gamma-CuI (space group F-43m) by rev-vdW-DF2 => unit cell volume 219.7 Å³, number of atoms in the cell 8, volume per atom 27.46 Å³
Ba4ZnCdAs4 (space group Cm, No. 8) by PET-OMat-S (machine-learned potential) (remark: doubtful: this method may have relaxed the cell to another structure than the given one) => unit cell volume (20 atoms) 664.0 Å³
Ti4V4CN7 (space group Amm2, No. 38) by PBEsol => unit cell volume (Z = 2) 288.4 Å³, volume per atom 9.012 Å³
AgCuAl (space group I4mm, No. 107) by PBEsol => unit cell volume (6 atoms) 84.73 Å³